First-principles data

With DFT (r2SCAN), we obtain for Sc<sub>2</sub>HfGa (space group P4/mmm) an imaginary dielectric function ε<sub>2</sub> (interband only) at 3 eV of 13 and an imaginary dielectric function ε<sub>2</sub> (interband only) at 5 eV of 7.8.